Calculations on K2Mn3S4 in Ibam (transition: Néel) with PBE+U linear response yield a paramagnetic Curie temperature θ_p from linear-response theory of -1177 K, a magnon band width W_mag (linear-response method) of 94 meV and a linear-response magnon speed of 13.6 km/s.

With r2SCAN linear response, we obtain for K2Mn4As3F in I-4m2 (transition: Curie) a paramagnetic Curie temperature θ_p from linear-response theory of -2550 K.

Calculations on Ba2CrOsO6 in P63mc (transition: Curie) with r2SCAN linear response yield a paramagnetic Curie temperature θ_p from linear-response theory of -1029 K and a magnon band width W_mag (linear-response method) of 208 meV.

Calculations on MnNiGe in P-62m (transition: Curie) with PBE linear response yield a paramagnetic Curie temperature θ_p from linear-response theory of 683 K and a magnon band width W_mag (linear-response method) of 161 meV.

Calculations on TlFeTe2 in C2/m with r2SCAN linear response yield a paramagnetic Curie temperature θ_p from linear-response theory of -1922 K.

Calculations on L12 Fe3Ge (transition: Curie) with PBE linear response yield a paramagnetic Curie temperature θ_p from linear-response theory of 1183 K and a magnon band width W_mag (linear-response method) of 540 meV.